{"compound": "NpSrCsBr6", "space_group": "P-31c", "system": "recoil-free γ-ray resonance absorption by neptunium-237", "method": "DFT-r2SCAN", "isomer shift against NpAl2 (Np) [mm/s]": 29}